Computed values

Crystal  Space group  Case  Method  Remark  Result
LiCu3  Pm-3m  on the lattice of AuCu3  HSE06  -  computed band gap 0.0 eV
Mn₂Cu₃Au₄  C2/m  -  r²SCAN  -  rigidity modulus 41.7 GPa; Young's modulus of elasticity 114 GPa; negative ratio of transverse to axial strain 0.36; mass density 13.4 g/cm3; bulk modulus 141 GPa; universal elastic anisotropy index 1.3
Ag2CrO5  C2/c  -  r²SCAN  -  energy separation to the next valence band of the same spin 0.27 eV
Sr2PdPt3Si4  P-4m2  -  r²SCAN  -  4d orbital population per Pd atom (occupied states) 9.3; mean energy of the filled palladium 4d states measured from the Fermi level -3.82 eV; 5d orbital population per Pt atom (occupied states) 9.0; mean energy of the filled platinum 5d states measured from the Fermi level -4.17 eV; 3p orbital population per Si atom (occupied states) 3.0; mean energy of the filled silicon 3p states measured from the Fermi level -3.63 eV
Ca₈ZnIn₂  C2/m  -  r²SCAN  -  minimum calcium–zinc bond distance d_min 3.15 Å; minimum calcium–indium bond distance d_min 3.20 Å
Zn₆Ga₁₂Al  R-3  -  r²SCAN  -  ρλ product along the least favorable axis 13.2 ×10⁻¹⁶ Ω m²
GeC  R3m  -  r²SCAN  -  static dielectric constant κ 11
LaY₂Ru₂  P4/mbm  -  r²SCAN  -  lanthanum electric field gradient (Vzz) 12.8 ×10²¹ V/m²; lanthanum electric field gradient (EFG) asymmetry parameter 0.00; abs(CQ) for La 63.8 MHz; highest-frequency La NQR line 13.7 MHz; yttrium electric field gradient (Vzz) 2.49 ×10²¹ V/m²; yttrium electric field gradient (EFG) asymmetry parameter 0.14
MgCd2S3  Imm2  Cd vacancy, in the growth that favours it most  r2SCAN with HSE06 band edges  further charges may be stable  defect formation energy at the valence band maximum (q = -2) 5.27 eV
SrZr₂F₁₀  C2/c  electrons as charge carriers  HSE06 + spin-orbit coupling  -  thermoelectric power (TEP) at 900 K with doping of 1e+18 per cubic centimetre -771 μV K⁻¹; thermoelectric power (TEP) at 900 K with doping of 1e+19 per cubic centimetre -572 μV K⁻¹; thermoelectric power (TEP) at 900 K with doping of 1e+20 per cubic centimetre -374 μV K⁻¹; thermoelectric power (TEP) at 900 K with doping of 1e+21 per cubic centimetre -177 μV K⁻¹
La4PtAgAu2  R-3m  -  r²SCAN  metallic, and in good metals electrons carry most of the heat  Pugh's ratio B/G 5.78; longitudinal speed of sound 2.98 km s⁻¹; transverse elastic wave velocity vt 1.12 km s⁻¹; average sound velocity 1.27 km s⁻¹; θD 127 K; minimum lattice thermal conductivity 0.33 W/mK
Ba₂Ag₂F₇  C2/m  -  r²SCAN  -  Weiss temperature θW 343 K
Na₂Cu₃Ge₄O₁₂  P-1  -  r²SCAN  -  electron effective mass for density of states calculations 2.8 m₀; CB effective density of states at 300 K 1.2e+20 cm^-3; spacing of the two lowest conduction bands in the spin channel of the CBM 0.35 eV; E_CBM(opposite spin) − E_CBM 0.09 eV; hole effective mass 4.4 m₀; valence band DOS mass 4.9 m₀
Hf5MoZn4  P4/mmm  -  r²SCAN  -  5d orbital population per Hf atom (occupied states) 3.4; mean energy of the filled hafnium 5d states measured from the Fermi level -1.84 eV; 4d orbital population per Mo atom (occupied states) 5.5; mean energy of the filled molybdenum 4d states measured from the Fermi level -1.62 eV; 3d orbital population per Zn atom (occupied states) 9.9; mean energy of the filled zinc 3d states measured from the Fermi level -7.27 eV
Na₃Ga₃Te₂O₁₂ garnet  -  -  r2SCANh  -  net magnetic moment μ 0.0 Bohr magnetons per atom
benzene I (C₆H₆)  -  (010) biaxial strain, ε = +1.5%  r2SCAN+rVV10  -  conduction-band effective mass 1.67 m₀
Eu₄NiTi₃O₁₂  P-1  -  r2SCAN+U  -  site-projected magnetic moment of Ni -1.69 μ_B
In₂GaSn₃  C2/m  -  r²SCAN  -  400–700 nm absorption cross section per volume of a sphere in water in the small-particle limit 4.0 μm²/μm³; 700–1350 nm absorption cross section per volume of a sphere in water in the small-particle limit 1.2 μm²/μm³
ZnSnAsP  I2₁2₁2₁  +3.6% strain along [100], no Poisson relaxation  OFR2  doubtful: the gap is so narrow that the bands may be inverted  conduction-band effective mass 0.03 m₀
2H-vanadium disulfide  -  -  r2SCAN+rVV10 shifted to the HSE06 gap  -  computed excess of the optical onset over the energy gap 0.11 eV; photon energy at which the direct absorption coefficient reaches 10 μm⁻¹ 0.72 eV; α at 589 nm (direct transitions only) 28 per μm; photovoltaic efficiency limit of a 0.5 μm film from direct optical transitions 17.5 %
MgPb₃S₄  C2/m  (001) biaxial strain, ε = +2%  rSCAN  -  directionally averaged hole effective mass (harmonic mean) 0.273 m₀
BaLa2Cr2O7  I4/mmm  -  r2SCAN+U  -  barium electric field gradient (Vzz) 8.25 ×10²¹ V/m²; barium electric field gradient (EFG) asymmetry parameter 0.00; abs(CQ) for Ba 47.1 MHz; highest-frequency Ba NQR line 23.5 MHz; lanthanum electric field gradient (Vzz) -13.3 ×10²¹ V/m²; lanthanum electric field gradient (EFG) asymmetry parameter 0.00
Y2MgCrO6  P-1  -  r2SCAN+U shifted to the HSE06 gap  -  n (λ = 589 nm, E at 39° to c) 2.06; 589 nm refractive index along an indicatrix axis inclined at 38° to b 2.24; index of refraction at 42° to the a-axis for a wavelength of 589 nm 2.29
C₇H₆N₄S  P-1  -  r2SCAN+rVV10  -  ΔE_hull 306 meV atom⁻¹; cohesive energy Ec 4.89 eV per atom; mass density 1.57 g/cm3
ZrNi₃Zn₉  C2/m  -  r²SCAN  -  unscreened Drude ħω_p 3.68 eV; unscreened plasma energy (minimum over polarisation directions) 3.48 eV; lowest volume plasmon energy Ep 13.44 eV; localised surface plasmon Q factor (−ε1/ε2) for 633 nm light 0.25; opaque-surface solar absorptance α_sol 36 %; visible light transmittance of a 10 nm film 26 %
SnGe₂F₆  C2/c  -  r2SCAN+rVV10  -  stiffness coefficient c46 2.3 GPa
a-SiMgOxNy (Si:Mg = 77:23, O:N = 32:68)  -  -  r2SCAN+rVV10  a learned potential made the glass  ρ 2.92 g/cm3
Cu₀.₇₅Ni₀.₂₅WO₄  P2/c  randomly mixed alloy  r2SCAN+U  The cell didn't keep the structure that is given, since it was strained by 5%, so its values are those of a distorted form  energy of mixing 6.8 meV atom⁻¹; alloy interaction parameter 0.218 eV per shared site; mass density 7.84 g/cm3
LaPt2B  P6222  -  r²SCAN  metallic, and in good metals electrons carry most of the heat  electronic thermal conductivity from the Wiedemann–Franz law at 300 K 15 W/mK; Pugh's ratio B/G 3.89; longitudinal speed of sound 3.81 km s⁻¹; transverse elastic wave velocity vt 1.67 km s⁻¹; average sound velocity 1.88 km s⁻¹; θD 215 K; minimum lattice thermal conductivity 0.58 W/mK
Ni₃Cu₁₃(111) surface  Amm2  spin-unpolarized  r²SCAN  -  surface energy γ 1.8 J/m²
UH₂Br₂  C2/m  -  r2SCAN+rVV10  -  average U Bader charge 2.07 e; average H Bader charge -0.50 e; average Br Bader charge -0.53 e
Sr₂Pd₄PtSn₃  P-4m2  -  r²SCAN  -  hyperbolic bandwidth 0.00 eV; mean interband ε″ (800–2500 nm) 29